Simulation summary

aluminium tetraoxycarbide in #36 | MACE-MPA-0 (machine-learned potential) | conventional cell volume: 453.3 Å³ | number of formula units Z: 4
MnAu5 in #38 | PET-OMat-S (machine-learned potential) | unit-cell volume (Z = 2): 209.9 Å³ | volume per atom: 17.49 Å³
Mg4Bi2BrCl in #10 | PET-OMat-S (machine-learned potential) (remark: doubtful: the cells may differ in a second way, such as a distortion that only some of them made, so their differences needn't come from the stated change) | cell volume: 274.2 Å³ | number of formula units Z: 1
VRh in Pmma | r²SCAN | unit cell volume: 53.70 Å³ | number of formula units Z: 2